Computed values

- MnV2Se4 [C2/m, No. 12]: r²SCAN single-crystal elastic constant C46 -2.5 GPa
- TiVO4 [Cm, No. 8]: r2SCAN+U single-crystal elastic constant C46 -6.4 GPa
- Ca3Pd4Al7 [C2/m]: r²SCAN single-crystal elastic constant C46 1.2 GPa
- Ag2HgSiS4 [Pmn21]: r²SCAN single-crystal elastic constant C11 76.3 GPa, single-crystal elastic constant C12 48.8 GPa, single-crystal elastic constant C13 41.2 GPa, single-crystal elastic constant C22 81.4 GPa, single-crystal elastic constant C23 53.8 GPa, single-crystal elastic constant C33 105 GPa
- SrSnTeSe [Pmm2, No. 25]: r2SCAN+rVV10 single-crystal elastic constant C11 64.4 GPa, single-crystal elastic constant C12 10.5 GPa, single-crystal elastic constant C13 33.1 GPa, single-crystal elastic constant C22 108 GPa, single-crystal elastic constant C23 7.7 GPa, single-crystal elastic constant C33 52.3 GPa
- Nb3Se4 [C2/m, No. 12]: r²SCAN single-crystal elastic constant C11 154 GPa, single-crystal elastic constant C12 50.2 GPa, single-crystal elastic constant C13 55.1 GPa, single-crystal elastic constant C22 167 GPa, single-crystal elastic constant C23 53.7 GPa, single-crystal elastic constant C33 188 GPa
- Sc6Ge2SiS3 [C2/m, No. 12]: r²SCAN single-crystal elastic constant C44 70.4 GPa, single-crystal elastic constant C55 46.0 GPa, single-crystal elastic constant C66 43.0 GPa, single-crystal elastic constant C15 8.1 GPa, single-crystal elastic constant C25 -3.5 GPa, single-crystal elastic constant C35 -14.7 GPa
- C8H6N3NaO2 [C2/c, No. 15]: r2SCAN+rVV10 single-crystal elastic constant C11 40.8 GPa, single-crystal elastic constant C12 10.0 GPa, single-crystal elastic constant C13 11.2 GPa, single-crystal elastic constant C22 26.3 GPa, single-crystal elastic constant C23 17.6 GPa, single-crystal elastic constant C33 19.0 GPa
- C14H8Cd3N10S6 [P-1, No. 2]: r2SCAN+rVV10 single-crystal elastic constant C11 17.0 GPa, single-crystal elastic constant C12 13.0 GPa, single-crystal elastic constant C13 13.6 GPa, single-crystal elastic constant C22 25.3 GPa, single-crystal elastic constant C23 8.7 GPa, single-crystal elastic constant C33 33.7 GPa
- C14H10Cl2Cu2N4 [P2_1/c, No. 14]: r2SCAN+rVV10 single-crystal elastic constant C11 20.2 GPa, single-crystal elastic constant C12 11.2 GPa, single-crystal elastic constant C13 12.7 GPa, single-crystal elastic constant C22 21.2 GPa, single-crystal elastic constant C23 17.3 GPa, single-crystal elastic constant C33 29.2 GPa
- Sr3CoO5 [I4/mcm, No. 140]: r2SCAN+U single-crystal elastic constant C11 137 GPa, single-crystal elastic constant C12 47.5 GPa, single-crystal elastic constant C13 68.0 GPa, single-crystal elastic constant C33 158 GPa, single-crystal elastic constant C44 59.8 GPa, single-crystal elastic constant C66 51.2 GPa
- Ca5VO6 [C2/m]: r2SCAN+U single-crystal elastic constant C44 91.9 GPa, single-crystal elastic constant C55 92.2 GPa, single-crystal elastic constant C66 83.5 GPa, single-crystal elastic constant C15 -11.0 GPa, single-crystal elastic constant C25 9.4 GPa, single-crystal elastic constant C35 -0.2 GPa
- CsAgSnF6 [P312, No. 149]: r²SCAN single-crystal elastic constant C11 37.4 GPa, single-crystal elastic constant C12 31.3 GPa, single-crystal elastic constant C13 15.7 GPa, single-crystal elastic constant C33 21.3 GPa, single-crystal elastic constant C44 10.1 GPa, single-crystal elastic constant C15 -3.4 GPa
- PdV2S4 [P-1]: r²SCAN single-crystal elastic constant C45 -12.7 GPa, single-crystal elastic constant C46 1.5 GPa, single-crystal elastic constant C56 5.3 GPa
- zirconium(II) bromide (ZrBr2) [P-1, No. 2]: r2SCAN+rVV10 single-crystal elastic constant C11 48.6 GPa, single-crystal elastic constant C12 14.1 GPa, single-crystal elastic constant C13 13.0 GPa, single-crystal elastic constant C22 65.3 GPa, single-crystal elastic constant C23 12.3 GPa, single-crystal elastic constant C33 58.2 GPa
- YZrCu2Ga2 [P-6m2, No. 187]: r²SCAN single-crystal elastic constant C11 215 GPa, single-crystal elastic constant C12 63.1 GPa, single-crystal elastic constant C13 63.7 GPa, single-crystal elastic constant C33 143 GPa, single-crystal elastic constant C44 63.9 GPa
- AgNbS3 [P-1, No. 2]: r2SCAN+rVV10 single-crystal elastic constant C11 199 GPa, single-crystal elastic constant C12 27.3 GPa, single-crystal elastic constant C13 25.0 GPa, single-crystal elastic constant C22 103 GPa, single-crystal elastic constant C23 19.3 GPa, single-crystal elastic constant C33 42.6 GPa
- Nb2Te4O13 [P-1, No. 2]: r²SCAN single-crystal elastic constant C45 -0.6 GPa, single-crystal elastic constant C46 0.3 GPa, single-crystal elastic constant C56 10.8 GPa
- Ca3InN3 [Cmcm, No. 63]: r²SCAN single-crystal elastic constant C44 46.4 GPa, single-crystal elastic constant C55 43.1 GPa, single-crystal elastic constant C66 47.2 GPa
- Ca4Ni3Zn [Pmm2, No. 25]: r²SCAN single-crystal elastic constant C44 28.6 GPa, single-crystal elastic constant C55 22.0 GPa, single-crystal elastic constant C66 22.8 GPa
- HfTiSi4 [Amm2, No. 38]: r²SCAN single-crystal elastic constant C44 118 GPa, single-crystal elastic constant C55 122 GPa, single-crystal elastic constant C66 136 GPa
- C15H12O2 [P2_1, No. 4]: r2SCAN+rVV10 single-crystal elastic constant C46 0.1 GPa
- SrGeTeO6 [P312, No. 149]: r²SCAN single-crystal elastic constant C11 260 GPa, single-crystal elastic constant C12 111 GPa, single-crystal elastic constant C13 55.9 GPa, single-crystal elastic constant C33 129 GPa, single-crystal elastic constant C44 45.1 GPa, single-crystal elastic constant C15 -19.9 GPa
- SrYIn [Pnma, No. 62]: r²SCAN single-crystal elastic constant C44 29.2 GPa, single-crystal elastic constant C55 20.2 GPa, single-crystal elastic constant C66 28.6 GPa